Simulation summary

PbCdCs2 (Cmcm, no. 63) by PET-MAD-S 1.6 (machine-learned potential) => conventional cell volume (16 atoms) 784.5 Å³
CuV (P2_1/m, no. 11) by DFT-HSE06 => conventional cell volume 49.57 Å³, number of formula units Z 2, volume per atom 12.39 Å³
BaCoGe2 (Cmcm) by DFT-r2SCAN => conventional cell volume (16 atoms) 359.0 Å³
Sn2Hg2CaSr (P3m1, no. 156) by DFT-HSE06 => conventional cell volume (6 atoms) 166.6 Å³
TiOF (P2_1/c, no. 14) by DFT-r2SCAN => conventional cell volume (12 atoms) 137.6 Å³
MgLi2Sr2O2Se2 (I4/mmm, no. 139) by MACE-MPA-0+D3(BJ) (machine-learned potential) => conventional cell volume (Z = 2) 303.7 Å³
GaIn2Sc2Y2N7 (Imm2, no. 44) by DFT-PBEsol => conventional cell volume 344.6 Å³, number of atoms in the cell 28
Ni2Ru6Sc3Hf (R3m, no. 160) by SOGGA11 => conventional cell volume (hexagonal axes, Z = 3) 573.0 Å³